| Formula | Symmetry | Functional | Remark | Result |
|---|---|---|---|---|
| tetragonal ScAu6Zn | P4/mmm, no. 123 | SevenNet-l3i5 (machine-learned potential) | - | unit cell volume 144.0 Å³; number of formula units Z 1 |
| tetragonal RuFe2Pd | P4/mmm, no. 123 | GGA-PBE | not the ground state | unit cell volume (Z = 1) 54.80 Å³; volume per atom 13.70 Å³ |
| rock-salt LaAs | Fm-3m | GGA-PBEsol | - | unit cell volume (8 atoms) 228.0 Å³ |
| triclinic ZnTlAlSeS2Te | P1, no. 1 | PET-OMat-S (machine-learned potential) | - | unit cell volume 188.2 Å³; number of atoms in the cell 7; volume per atom 26.89 Å³ |
| cubic cesium platinum iodide (Cs2PtI6) | Fm-3m, no. 225 | SevenNet-0+D3(BJ) (machine-learned potential) | - | unit cell volume 1452 Å³; number of atoms in the cell 36; volume per atom 40.33 Å³ |
| tetragonal CuAl3 | I4/mmm, no. 139 | MACE-MPA-0 (machine-learned potential) | - | unit cell volume (Z = 2) 120.9 Å³ |
| monoclinic Na2RuNbO6 | P21/c, no. 14 | r²SCAN+rVV10 | - | unit cell volume 223.0 Å³; number of atoms in the cell 20 |
| rhombohedral YSc3Ga3N7 | R3m, no. 160 | PET-OMAD-S (machine-learned potential) | - | unit cell volume (hexagonal axes, 42 atoms) 455.1 Å³ |